Computed values

orthorhombic CsRb2Te2 (Cmcm, No. 63) | r2SCAN+rVV10 | VLT (10 nm film) 92 % | width of the energy range where the principal components of Re ε differ in sign 1.11 eV | interband ε_2 averaged over 800–2500 nm 0.00
tetragonal Ag2InSnTe4 (I-42m, No. 121) | r2SCAN+rVV10 | VLT (10 nm film) 59 % | width of the energy range where the principal components of Re ε differ in sign 0.26 eV | interband ε_2 averaged over 800–2500 nm 4.8
hexagonal close-packed Li | r2SCAN | VLT (10 nm film) 68 % | width of the energy range where the principal components of Re ε differ in sign 0.00 eV | interband ε_2 averaged over 800–2500 nm 2.7
tetragonal Mg6MnCrO8 (P4/mmm, No. 123) | r2SCAN+U | VLT (10 nm film) 97 % | width of the energy range where the principal components of Re ε differ in sign 0.35 eV | interband ε_2 averaged over 800–2500 nm 1.5